Computed values

Zn2FeTa2O8 (space group No. 15)
functional: r2SCAN+U
stiffness matrix element C11: 197 GPa
stiffness matrix element C12: 114 GPa
stiffness matrix element C13: 81.5 GPa
stiffness matrix element C22: 252 GPa
stiffness matrix element C23: 125 GPa
stiffness matrix element C33: 248 GPa